compound; space group; theory; result
orthorhombic YAu3Ga; Pnma; DFT (r2SCAN); volume of the conventional unit cell (Z = 4) 389.6 Å³
spinel mercury chromium sulfide; -; DFT (r2SCAN); volume of the conventional unit cell (56 atoms) 1092 Å³
RbBe3H7; P1; r²SCAN+rVV10; "volume of the conventional unit cell 115.1 Å³; number of atoms in the cell 11"
rhombohedral Ba2PbSbO6; R-3; r²SCAN+rVV10; "volume of the conventional unit cell (hexagonal axes, 30 atoms) 459.6 Å³; volume per atom 15.32 Å³"
tetragonal BeAu2O4; I41/amd; r²SCAN+rVV10; volume of the conventional unit cell (28 atoms) 332.9 Å³
tetragonal HoFe4Al8; I4/mmm; DFT (r2SCAN); "volume of the conventional unit cell 377.5 Å³; number of formula units Z 2"
double perovskite barium zinc tungstate; -; DFT (r2SCAN); "volume of the conventional unit cell 538.9 Å³; number of atoms in the cell 40"
monoclinic MgAu2F12; C2/c; DFT (r2SCAN); "volume of the conventional unit cell (60 atoms) 779.4 Å³; volume per atom 12.99 Å³"
hexagonal KZr5N6; P-6m2; DFT (r2SCAN); "volume of the conventional unit cell 157.3 Å³; number of atoms in the cell 12"
rhombohedral In2TeSe; R-3m; PET-MAD-S 1.6 (machine-learned potential); "volume of the conventional unit cell (hexagonal axes) 333.0 Å³; number of formula units Z 3; volume per atom 27.75 Å³"
orthorhombic aluminum telluride (Al2Te3); Imm2; hybrid DFT (HSE06); "volume of the conventional unit cell (10 atoms) 325.5 Å³; volume per atom 32.55 Å³"
orthorhombic ordered Hg0.75Zn0.25Se0.25Te0.75; Pmm2; rev-vdW-DF2; "volume of the conventional unit cell 267.6 Å³; number of atoms in the cell 8"